First-principles data

Task: estimate the DFT-LDA result for RbLi₂F₃ (space group Immm).
Answer: conduction-band effective mass 0.56 m_0

Task: estimate the r2SCAN+rVV10 result for (NO)(BrF₄) (space group I4cm).
Answer: conduction-band effective mass 3.40 m_0

Task: estimate the r2SCAN+rVV10 result for C6H8O2 (space group C2/m).
Answer: conduction-band effective mass 1.10 m_0

Task: estimate the r²SCAN result for CsNH₂ (space group P1).
Answer: conduction-band effective mass 0.43 m_0

Q: What does HSE give for Na₂BaBe₂F₈ (space group R3̄m)?
A: The conduction-band effective mass is 0.56 m_0.

Q: What does PBEsol+D3(BJ) give for a nanosheet of SiP (space group R3m) (layer count 1) (remark: doubtful)?
A: The conduction-band effective mass is 0.24 m_0.

Task: estimate the r²SCAN result for CaGd4O7 (space group P-1).
Answer: conduction-band effective mass 1.40 m_0

Q: What does r²SCAN give for Rb₂MgCdF₆ (space group Fm3̄m) ((001) plane strained biaxially by -1%)?
A: The conduction-band effective mass is 0.54 m_0.

Q: What does r2SCAN+rVV10 give for TiSn3S5Se3 (space group P3m1) (remark: doubtful)?
A: The conduction-band effective mass is 0.90 m_0.

Q: What does HSE give for CdZn₂Se₂Te (space group P3m1)?
A: The conduction-band effective mass is 0.11 m_0.

Q: What does GGA-PBEsol give for K₅HF₄ (space group R3̄m)?
A: The conduction-band effective mass is 0.54 m_0.

Q: What does N12 give for half-Heusler ZrRuTe (remark: doubtful)?
A: The conduction-band effective mass is 0.57 m_0.

Q: What does r2SCAN+D3(BJ)-ATM give for Li2ZnGeS4 (space group I-42m) (remark: doubtful)?
A: The conduction-band effective mass is 0.42 m_0.

Task: estimate the HSE06+SOC result for tetradymite (Bi2Te2S) (space group R-3m).
Answer: conduction-band effective mass 0.11 m_0

Task: estimate the r2SCAN+U result for Ba4CrSn3O12 (space group Im-3m).
Answer: conduction-band effective mass 10.00 m_0

Q: What does r2SCAN+rVV10 give for K2CuBr2Cl (space group Cmcm)?
A: The conduction-band effective mass is 0.45 m_0.

Q: What does optB88-vdW give for La₂WO₆ (space group Pmn2₁) ((001) plane strained biaxially by -1.5%)?
A: The conduction-band effective mass is 1.47 m_0.

Task: estimate the r2SCAN+rVV10 result for LaSe₂Br₂ (space group P1̄).
Answer: conduction-band effective mass 0.55 m_0

Task: estimate the r²SCAN result for Ac₂WN₄ (space group C2/m).
Answer: conduction-band effective mass 0.47 m_0

Q: What does r²SCAN give for CsPbInF₆ (space group Imma)?
A: The conduction-band effective mass is 1.00 m_0.

Task: estimate the mTASK result for Na₂YBiTe₂Se₂ (space group P2/m) (remark: doubtful).
Answer: conduction-band effective mass 0.33 m_0

Task: estimate the r2SCAN+D4 result for Bi₃AsSe₃ (space group P2₁/m).
Answer: conduction-band effective mass 0.25 m_0

Experiment gives unstrained Si (phase not stated) an electron mass of 0.19 m_e (light electrons (smaller of two masses)).
Q: What does GGA-PBEsol give for open-framework Si (Si24) (space group Cmcm) (ε_[001] = +1.6%, uniaxial) (remark: doubtful: the result may have an error that comes from the set-up or the analysis)?
A: The conduction-band effective mass is 0.28 m_0.

Task: estimate the vdW-DF3-opt1 result for BaBi₂B₂O₇ (space group R32).
Answer: conduction-band effective mass 0.60 m_0

Task: estimate the r2SCAN+rVV10 result for RbLi₂VSe₄ (space group I4̄2m).
Answer: conduction-band effective mass 1.50 m_0

Q: What does r2SCAN+rVV10 give for RbInIBr (space group P4/mmm)?
A: The conduction-band effective mass is 0.39 m_0.

Task: estimate the r²SCAN result for RbCuCdO2 (space group P2/c).
Answer: conduction-band effective mass 0.92 m_0

Task: estimate the r²SCAN result for BaCaIn₂Al₂Te₈ (space group P422).
Answer: conduction-band effective mass 0.25 m_0

Task: estimate the r²SCAN result for NaIrIO₆ (space group P312).
Answer: conduction-band effective mass 7.40 m_0

Task: estimate the r2SCAN+rVV10 result for KErSnBr₆ (space group P312).
Answer: conduction-band effective mass 1.80 m_0

Task: estimate the r²SCAN result for Tl₂PdO₂ (space group Cmc2₁).
Answer: conduction-band effective mass 0.41 m_0

Q: What does rVV10 give for Li2ThSnSe4 (space group P2/m)?
A: The conduction-band effective mass is 0.78 m_0.